Calculated properties

According to GLLB-SC, monoclinic ZnHgBe2S4 (Cm, #8) has a mean electron mass of 0.25 electron masses.
At the DD-RSH-CAM level, a P vacancy in cubic Al3InP4 (P-43m, #215) shows an emission width at 300 K (hole capture at charge 0) of 0.36 eV.
At the r²SCAN level, the (11-20) surface of Sc3SiB4 (P-6m2) shows a work function of 3.14 eV.
At the r²SCAN level, Sn8Bi2AsP3 (Pm) shows an energy of formation of 0.08 eV per atom.
According to r²SCAN, LiAgBeSiTe4 (I-4) has an electronic permittivity by r2SCAN of 7.79.
According to r²SCAN, cubic Cs2LiYB6H24 (Fm-3, #202) has an electrons per atom (filled shells, H 1s) of 1.0 and a band centre from the valence band top (filled shells, H 1s) of -2.42 eV.
According to r²SCAN, CaCu2Zn2 (I4/mmm) has a mean Bader basin volume (Ca) of 13.9 Å³, a mean Bader basin volume (Cu) of 19.0 Å³ and a mean Bader basin volume (Zn) of 17.2 Å³.
According to r2SCAN+U, RbKCoO3 (P21/m) has a nearest neighbours (Co–O) of 1.78 Å, a nearest neighbours (K–O) of 2.68 Å and a nearest neighbours (Rb–O) of 2.88 Å.